DFT results

| compound | symmetry | theory | result |
|---|---|---|---|
| Zn5In2S8 | I-4m2, no. 119 | PET-OMat-S (machine-learned potential) | unit cell volume 668.6 Å³; number of formula units Z 2; volume per atom 22.29 Å³ |
| Ca5Mg | P4/mmm | r2SCAN meta-GGA | unit cell volume (6 atoms) 236.2 Å³ |
| LiLa2CuO2S2 | P-4m2, no. 115 | MACE-MPA-0 (machine-learned potential) | unit cell volume 137.9 Å³; number of atoms in the cell 8 |
| SrZnO2 (strontium zinc oxide) | P4/mmm, no. 123 | r2SCAN meta-GGA | unit cell volume (Z = 1) 55.16 Å³; volume per atom 13.79 Å³ |
| rutile niobium dioxide | P4_2/mnm, no. 136 | SevenNet-l3i5 (machine-learned potential) | unit cell volume 73.41 Å³; number of atoms in the cell 6; volume per atom 12.23 Å³ |
| Cs2RbNa15As6 | P31m | DFT (PBEsol) | unit cell volume 710.0 Å³; number of atoms in the cell 24; volume per atom 29.58 Å³ |
| Au2CuSn | P4/mmm, no. 123 | DFT (PBEsol) | unit cell volume (Z = 1) 68.15 Å³ |
| Ba3NbSn2O9 | P-3m1 | DFT (PBEsol) | unit cell volume (15 atoms) 217.0 Å³; volume per atom 14.47 Å³ |
| β-cadmium diphosphide | - | HSE06+D3 | unit cell volume (24 atoms) 538.3 Å³ |
| SrPtIn3 | Pnma, no. 62 | r2SCAN meta-GGA | unit cell volume (20 atoms) 498.4 Å³ |
| Fe7Co3PdNi3 | P4mm, no. 99 | PET-OMat-S (machine-learned potential) | unit cell volume (14 atoms) 164.3 Å³ |
| Au3Cu4In2 | C2/m, no. 12 | vdW-DF3-opt2 | unit cell volume (Z = 2) 281.8 Å³; volume per atom 15.66 Å³ |
| Zn3CuS4 | P-43m, no. 215 | SevenNet-0 (machine-learned potential) | unit cell volume (8 atoms) 158.4 Å³; volume per atom 19.80 Å³ |
| CeY2Fe9 | R-3m, no. 166 | r2SCAN meta-GGA | unit cell volume (hexagonal axes, Z = 3) 570.6 Å³; volume per atom 15.85 Å³ |
| Ti12O23 | C2/m, no. 12 | r2SCAN meta-GGA | unit cell volume (70 atoms) 791.7 Å³ |
| In3GaAlP5 | Cm | HSE06 hybrid DFT | unit cell volume 468.8 Å³; number of atoms in the cell 20 |
| CoNi8CuSn2 | P3m1, no. 156 | r2SCAN+rVV10 | unit cell volume (Z = 1) 144.1 Å³ |
| WMoO6 | P42_12, no. 90 | PET-MAD-S 1.6 (machine-learned potential) | unit cell volume 218.5 Å³; number of formula units Z 2 |
| HfTi2IrAu2Al3 | Amm2, no. 38 | r2SCAN+SOC | unit cell volume (18 atoms) 302.7 Å³ |
| Ba2SnPbO6 | P4/mmm, no. 123 | r2SCAN meta-GGA | unit cell volume (Z = 1) 149.4 Å³; volume per atom 14.94 Å³ |
| HgGa4As4Se | R3m | r2SCAN+rVV10 | unit cell volume (hexagonal axes) 707.1 Å³; number of formula units Z 3 |
| NbMo7 | Im-3m | MACE-MPA-0 (machine-learned potential) | unit cell volume 256.2 Å³; number of atoms in the cell 16 |
| Fe3Sn | Fm-3m, no. 225 | MACE-MPA-0 (machine-learned potential) | unit cell volume (Z = 4) 218.5 Å³ |
| NaLuO2 | C2/m, no. 12 | r2SCAN meta-GGA | unit cell volume 306.0 Å³; number of formula units Z 6 |